crystal & space group & case & functional & result \\
\hline
V$_{2}$O$_{5}$(001) grown on InSb(110) & - & - & r²SCAN+rVV10 & work of separation per unit area 0.73 J m-2; minimum distance across the interface d$_{min}$ 2.07 Å; interface dipole barrier 2.59 eV \\
Ir$_{2}$PdZn$_{6}$ & P$\bar{3}$1m, no. 162 & Mössbauer hyperfine parameters of 193Ir & r²SCAN & δ$_{IS}$ (Ir, rel. to Ir metal) -0.87 mm/s \\